Calculated properties

| compound | symmetry | case | method | remark | result |
|---|---|---|---|---|---|
| CaCr(PO4)2 | C2/m, No. 12 | - | r2SCAN+SOC | - | anisotropy constant K 0.17 MJ/m³; MCA energy 0.15 meV per magnetic atom; magnetization due to electron spin 0.17 T |
| Cu2InAlSe4 | I-4, No. 82 | Ni-for-Cu substitution (Ni_Cu), Wyckoff position 2a (0, 0, 0) | HSE06 | - | (+1/0) level relative to the valence band maximum 0.48 eV; (+1/0) level's depth below the conduction band minimum 0.99 eV |
| Zn2CoCl6 | C2/c, No. 15 | - | r2SCAN+U+rVV10 | - | mean Bader charge on zinc atoms 1.18 e; mean Bader charge on cobalt atoms 1.25 e; mean Bader charge on chlorine atoms -0.60 e |
| Ti2Ni4Cu3 | P-3m1, No. 164 | - | r²SCAN | - | reflectivity at 450 nm 54 %; reflectivity at 550 nm 59 %; reflectivity at 633 nm 56 %; reflectivity at 650 nm 57 % |
| MoMnGa | I4mm, No. 107 | - | r²SCAN | - | Fermi-level DOS projected onto Mo 4d orbitals (per eV per Mo atom) 0.94; Fermi-level DOS projected onto Mn 3d orbitals (per eV per Mn atom) 0.39; Fermi-level DOS projected onto Ga 4s orbitals (per eV per Ga atom) 0.018; Fermi-level DOS projected onto Ga 4p orbitals (per eV per Ga atom) 0.15 |
| C | Fd-3m | B on C's site next to N on C's site | HSE06 | shallow levels aren't counted | q_max (most positive stable charge) 0 e; most negative thermodynamically stable charge state -1 e |
| Ag2CuPS4 | I-4, No. 82 | electrons | HSE06+SOC | - | maximum S²σ/τ at room temperature for abs(S) ≥ 100 μV/K 2.0 ×10¹⁰ W/(m K² s); maximum S²σ/τ at 600 K for abs(S) ≥ 100 μV/K 5.6 ×10¹⁰ W/(m K² s) |
| Na2Cu3Ge4O12 | P-1, No. 2 | - | r²SCAN | - | bulk modulus divided by modulus of rigidity 1.71; v_l 4.94 km/s; S-wave velocity V_S 2.83 km/s; average elastic wave velocity v_m 3.14 km/s; Debye temperature θ_D 406 K; amorphous limit of the lattice thermal conductivity 1.1 W m-1 K-1 |
| Na3Ca2PaSe6 | C2/m | - | r2SCAN+rVV10 | - | calculated min. direct gap (incl. SOC) 1.85 eV |
| V5Ir | Cmmm, No. 65 | - | r²SCAN | - | interband imaginary permittivity ε″ at 3 eV 26; interband imaginary permittivity ε″ at 5 eV 10 |
| Sc3Ru4Sn | R-3m, No. 166 | - | r²SCAN | - | calculated energy gap 0.00 eV |
| Ba3O2(O2) | Pnnm, No. 58 | - | r²SCAN | - | volumetric mass density 5.78 g/cm³; energy relative to the most stable decomposition products 14 meV atom⁻¹; cohesive energy E_c 4.95 eV/atom |